DFT results

Within DFT-r2SCAN, ordered Ta₁.₅Nb₁.₅Rh (space group Pmm2) is found to have a nearest neighbours (Nb–Nb) of 2.55 Å, a nearest neighbours (Ta–Nb) of 2.56 Å, a nearest neighbours (Ta–Ta) of 2.58 Å, a nearest neighbours (Nb–Rh) of 2.86 Å and a nearest neighbours (Ta–Rh) of 2.86 Å.